Calculated properties

formula & space group & functional & unit cell volume [Å³] & number of formula units Z \\
\hline
Eu$_2$Pd$_5$AlSi$_4$ & Pmmm, orthorhombic & PBE+U & 212.5 & 1 \\